At the BEEF-vdW level, VNiGe (vanadium nickel germanide) (space group P-6m2) (remark: doubtful: it includes the strain energy of another functional's geometry) shows an energy of formation of -0.2 eV per atom. At the DFT (r2SCAN) level, the Na-Tl compound Na3Tl (space group I4/mmm) shows an energy of formation of -0.1 eV per atom. According to AM05, Ca2RuNiGe2 (calcium ruthenium nickel germanide) (space group P-4m2) has an energy of formation of -0.5 eV per atom. According to DFT (r2SCAN), the Th-Fe-Co compound ThFeCo4 (space group P-6m2) has an energy of formation of 0.0 eV per atom. At the hybrid DFT (HSE06) level, RaCu2O4 (radium copper oxide) (space group Cmmm) shows an energy of formation of -1.2 eV per atom. At the DFT (r2SCAN) level, titanium dioxide-II shows an energy of formation of -3.3 eV per atom. Experiment gives TiO2 (rutile, P42/mnm) a formation enthalpy of -218 kcal/mol, or -3.151 eV/atom (298 K). At the DFT (r2SCAN) level, keithconnite (Pd20Te7) shows an energy of formation of -0.3 eV per atom. According to DFT (r2SCAN), D022-TiGa3 (space group I4/mmm) has an energy of formation of -0.4 eV per atom. At the DFT (r2SCAN) level, Sc2TiSe4 (scandium titanium selenide) (space group C2/m) shows an energy of formation of -1.8 eV per atom. At the OFR2 level, A15 Mo3Os (space group Pm-3n) shows an energy of formation of 0.0 eV per atom. At the r2SCAN+rVV10 level, C10H13NO (space group P21) shows an energy of formation of -0.2 eV per atom. According to DFT (r2SCAN), HfTi3Nb2 (space group C2/m) has an energy of formation of 0.1 eV per atom. At the DFT-PBEsol level, Ni3RuSb3 (nickel ruthenium antimonide) (space group P2_1) shows an energy of formation of -0.2 eV per atom. At the DFT (r2SCAN) level, the Hf-Zr-Pt compound HfZrPt (space group Pnma) shows an energy of formation of -0.8 eV per atom. At the DFT-PBEsol level, SnHfF6 (space group Fm-3m) shows an energy of formation of -3.2 eV per atom. According to DFT (r2SCAN), the Ca-Pt-In compound Ca3Pt2In2 (space group Pbcm) has an energy of formation of -0.9 eV per atom. According to PET-OMAD-S (machine-learned potential), Cs2NbI6 (cesium niobium iodide) (space group Fm-3m) has an energy of formation of -1.1 eV per atom. At the SevenNet-l3i5 (machine-learned potential) level, VRh7 (space group P-6m2) shows an energy of formation of -0.2 eV per atom. According to PET-OMat-S (machine-learned potential), ordered Sn0.125Ge0.625Si0.25 (space group Pmm2) has an energy of formation of 0.0 eV per atom. According to r2SCAN+D3(BJ), AlIn5Ga2Te4Se4 (space group Pm) has an energy of formation of -0.5 eV per atom. According to RPA@r2SCAN, VAlF5 (vanadium aluminum fluoride) (space group Immm) has an energy of formation of -3.4 eV per atom. At the r2SCAN+rVV10 level, Zr2TaSe6 (space group C2/m) shows an energy of formation of -1.3 eV per atom. According to r2SCAN+rVV10, RbNaInCl3 (rubidium sodium indium chloride) (space group P2_1/m) has an energy of formation of -1.7 eV per atom. At the DFT (r2SCAN) level, YScO2(O2) (space group Cm) shows an energy of formation of -3.2 eV per atom. At the DFT-PBEsol level, AuAgF5 (space group P-1) shows an energy of formation of -1.1 eV per atom. According to DFT (r2SCAN), anti-bixbyite zinc nitride has an energy of formation of 0.0 eV per atom. Measurements on it find a formation enthalpy of -23 kJ/mol (cubic). According to DFT (r2SCAN), SrCa3Au2 (space group Pmc21) has an energy of formation of -0.6 eV per atom. At the HSEsol level, CeNi2Al3 (space group P6/mmm) shows an energy of formation of -0.7 eV per atom. At the hybrid DFT (HSE06) level, CuSnSb2 (copper tin antimonide) (space group I-42d) (remark: doubtful: it includes the strain energy of another functional's geometry) shows an energy of formation of 0.1 eV per atom. According to r2SCAN+rVV10, C7H9BO3 (space group P2_1/c) has an energy of formation of -0.5 eV per atom. According to vdW-DF, the Zr-Cu-Ag compound ZrCuAg (space group P4/nmm) (remark: doubtful: it includes the strain energy of another functional's geometry) has an energy of formation of 0.0 eV per atom. At the DFT (r2SCAN) level, the Co-Zn-Ga compound CoZnGa (space group P4/nmm) shows an energy of formation of 0.0 eV per atom.